Formula; Space group; Case; Theory; Remark; Result
bismuth platinate pyrochlore; -; -; r2SCAN meta-GGA; -; "theoretical density 10.79 g/cm³; signed distance to the hull of all other phases (positive above) 11 meV atom⁻¹; E_coh 4.23 eV atom⁻¹"
CsCl-type RhIn; Pm-3m, #221; (110) plane strained biaxially by -0.5%; OFR2; -; "electronic density of states near the Fermi level (within about 0.2 eV) 0.596 states/eV per atom; mean magnitude of the group velocity on the Fermi surface 3.823 10⁵ m/s; energy difference ΔE with respect to the unstrained lattice 1.493 meV atom⁻¹; average in-plane normal stress (+ tensile, − compressive) -1.249 GPa"
tetragonal Hf2TiNbO; P4/mmm, #123; -; r2SCAN meta-GGA; -; "O 2p orbital occupancy per atom 4.8; centroid of the occupied O 2p PDOS (E_F = 0) -7.74 eV"
rhombohedral Po3Bi2; R-3m, #166; two-dimensional (2D) nanosheet, 1L nanosheet; r²SCAN+D3(BJ); -; energy of cleavage 0.41 J/m^2
tetragonal Mg2ZrRh4In; P4/mmm, #123; -; HSE06 hybrid DFT; -; theoretical band-gap energy 0.00 eV
Hf2Ru5AlB2; P4/mbm; -; r2SCAN meta-GGA; -; "EFG V_zz (Hf) -10.4 ×10²¹ V/m²; asymmetry parameter of the electric field gradient at Hf 0.78; Hf quadrupolar coupling magnitude 845 MHz; max. NQR freq. (Hf) 169 MHz; EFG V_zz (Al) 0.80 ×10²¹ V/m²; asymmetry parameter of the electric field gradient at Al 0.00"
Ba3MgU2O9; P-3m1; -; r²SCAN+U; -; size of the spin moment per uranium atom with spin-orbit interaction included 0.82 μ_B
trigonal MgLaFe2Sb2; P-3m1, #164; -; MS0; doubtful; ΔE_f -0.35 eV atom⁻¹
rhombohedral Cu3TaS3Te; R3m, #160; -; BEEF-vdW; without LO-TO splitting; highest optical phonon frequency at Γ 399 cm-1
monoclinic KVO2(SeO4)·3H2O; P2_1, #4; -; r2SCAN meta-GGA; -; compression modulus 31 GPa
cubic Ti2Fe21B6; Fm-3m, #225; -; r2SCAN meta-GGA; -; total magnetic moment per atom 1.66 Bohr magnetons per atom
Sr2RuCdO6; C2/m; -; DFT (PBEsol); -; ΔE_f -1.83 eV atom⁻¹
cubic HfCo3; Pm-3m, #221; -; r2SCAN meta-GGA; -; "theoretical density 11.61 g/cm³; signed distance to the hull of all other phases (positive above) 156 meV atom⁻¹; E_coh 5.22 eV atom⁻¹; D(E_F) 1.04 per eV per atom"
monoclinic CsCd5Cl11; C2/m, #12; -; r²SCAN + SOC; -; "valence-band spin splitting 0.00 meV; spin-splitting coefficient α_VB 0.00 eV Å; spin-splitting energy ΔE (CB) 0.00 meV; CB spin-splitting coefficient α 0.00 eV Å"
P63/mmc Ti2AlC(0001) on P4/mbm RbAlF4(100); -; -; r²SCAN+rVV10; -; "shortest interatomic distance across the interface 2.10 angstrom; potential step due to the interface dipole 2.39 eV"
P-62m Pd2Si(11-21) on F-43m AlSb(110); -; -; r²SCAN+rVV10; -; "shortest interatomic distance across the interface 2.50 angstrom; potential step due to the interface dipole 0.568 eV"